Calculated properties

ordered AgGaTe0.5Se1.5 in No. 5, p-type conduction by r²SCAN with spin–orbit coupling (remark: The undoped crystal's own electrons and holes change the coefficient by 10 μV/K or more up to 10¹⁸ per cm³ at 900 K, and the second set's often at heavier doping and lower temperature too. Those values hang on the gap, and on giving electrons and holes the same relaxation time. r2SCAN usually makes a gap too narrow. HSE06 gives these bands a gap of 1.29 eV) → (PF/τ)_max (300 K, abs(S) ≥ 100 μV/K) 5.9 ×10¹⁰ W/(m K² s)
MnSnS4 in No. 10 by r²SCAN+rVV10 → b-axis electron effective mass 0.51 m_0, effective mass of electrons at an angle of 12° to the normal of the (100) plane 0.73 m_0, effective electron mass at 12° to the c direction 1.2 m_0
Ag2BiIO6(01-12) slab in No. 148 by r²SCAN+rVV10 → γ_surf 0.82 J m⁻²
Pb3SnTe4 in No. 123 by HSE06 with spin–orbit coupling → intrinsic carrier density at 300 K 9.2e+17 cm^-3, intrinsic carrier density at 600 K 4.4e+18 cm^-3, intrinsic carrier density at 900 K 1.4e+19 cm^-3
K4NiPtSe4 in No. 8 by SevenNet-l3i5 (machine-learned potential) → volume 28.1 Å^3/atom
ordered Rb0.5K0.5O in No. 15 by r²SCAN → calculated band gap Eg 2.74 eV
Sb8Te3 in No. 166 by r²SCAN+D4 → mean imaginary relative permittivity ε″ due to interband transitions in the 800–2500 nm range 46.0
Ta3Pd2Zn in No. 99 by r²SCAN+D3(BJ) → formation energy from the elements -0.25 eV atom⁻¹